Computed values

formula	space group	functional	magnetic moment per formula unit [μB]
BaMgC2O6	#148	r2SCAN meta-GGA	0.00
Rb2CdNiCl6	R-3m	r²SCAN+U+rVV10	0.00